Computed values

When InAlN2 (space group P3m1) is calculated with PBE+D3, the unit cell volume is 52.18 Å³ and the number of formula units Z is 1. We ran HSE06 on AgCd2GaSe4 (space group Cm) and found that its unit cell volume is 434.7 Å³ and its number of formula units Z is 2. We ran PBEsol on Ca4Sn2SeO7 (space group Pm) and found that its unit cell volume (Z = 1) is 201.6 Å³. We ran PBEsol on SrPdSb (space group P-6m2) and found that its unit cell volume (3 atoms) is 78.51 Å³. We ran PBE on CaCo2Ge2 (space group I4/mmm) and found that its unit cell volume is 165.3 Å³ and its number of atoms in the cell is 10. We ran PBEsol on IrFeCTe (space group Pmn21) and found that its unit cell volume (Z = 2) is 117.9 Å³. We ran PBEsol on NiFe7B4 (space group Cmm2) and found that its unit cell volume (24 atoms) is 206.7 Å³ and its volume per atom is 8.613 Å³. When IrRh7 (space group Fm-3m) is calculated with BLYP, the unit cell volume is 478.0 Å³ and the number of atoms in the cell is 32. We ran LAK on LaRu2SiAs (space group I4mm) and found that its unit cell volume is 187.2 Å³, its number of formula units Z is 2 and its volume per atom is 18.72 Å³. When ZrMoCN (space group P3m1) is calculated with PET-OMat-S (machine-learned potential), the unit cell volume (Z = 1) is 44.73 Å³. We ran HSE06 on Lu2ScCr6N9 (space group R-3) and found that its unit cell volume (hexagonal axes) is 541.6 Å³ and its number of formula units Z is 3. When CoAg3 (space group Pmm2) is calculated with PBE, the unit cell volume (4 atoms) is 64.89 Å³. When ScPd2Sb (space group Immm) is calculated with r2SCAN+SOC, the unit cell volume (8 atoms) is 141.5 Å³. We ran PET-OMat-S (machine-learned potential) on Ag3In4Sb (space group Pm) and found that its unit cell volume (Z = 1) is 192.4 Å³. We ran optB88-vdW+U on K2NaNbO8 (space group I-42m) and found that its unit cell volume is 336.7 Å³ and its number of atoms in the cell is 24. When Ag2CuRu2 (space group I4/mmm) is calculated with vdW-DF3-opt1, the unit cell volume is 145.1 Å³ and the number of formula units Z is 2.